HSE06 gives GaCu₂Sr [C2/m] a conventional cell volume (Z = 2) of 171.4 Å³ and a volume per atom of 21.43 Å³.